With r2SCAN, we obtain for a film of Cd on ZnSe (110) a γ_int of 0.0524 J/m^2.

Calculations on holes in HgGeSe (C2/m) with r2SCAN + SOC (remark: The undoped crystal's own electrons and holes change the coefficient by 10 μV/K or more up to 10²⁰ per cm³ at 300 K, up to 10²⁰ at 600 K and up to 10²⁰ at 900 K, and the second set's often at heavier doping and lower temperature too. Those values, of which some even have their sign reversed, hang on the overlap, and on giving electrons and holes the same relaxation time. r2SCAN can close a real gap. HSE06 gives these bands no gap) yield a max. power factor/τ (T = 600 K) of 2.5 ×10¹⁰ W/(m K² s) and a max. power factor/τ (T = 900 K) of 4.3 ×10¹⁰ W/(m K² s).

With r2SCAN with HSE06 band edges, we obtain for interstitial P in B2AsP (P-4m2) (in the growth that favours it most) an E_form (E_F at midgap) of 7.13 eV.

With r2SCAN, we obtain for Nb₆GeSb (P4̄m2, no. 115) (2/2 SL) an enthalpy of formation of -0.34 eV atom⁻¹.

Calculations on a neutral Ba-site vacancy in BaIr₂B₂ (I4/mmm, no. 139) (25-atom supercell, elemental reference states) with BLYP (remark: doubtful: it includes the strain energy of another functional's geometry) yield an energy of formation of 2.00 eV.

With r2SCAN, we obtain for Ba₂CdAmO₆ (Fm3̄m, no. 225) a first-neighbor distance r(Am–O) of 2.05 angstrom, a first-neighbor distance r(Cd–O) of 2.24 angstrom and a first-neighbor distance r(Ba–O) of 3.03 angstrom.

With r2SCAN, we obtain for CaLaRu₂Si₄ (Pm, no. 6) a D(E_F) of 0.33 per eV per atom.

Calculations on the Td-WTe₂–1L-GaS interface with r2SCAN+rVV10 yield a work of separation without relaxation of 0.254 J/m^2, a height of the monolayer above the substrate surface of 3.268 angstrom, a contact work function of 4.731 eV and a vacuum-level shift ΔE_vac upon sheet adsorption of -0.018 eV.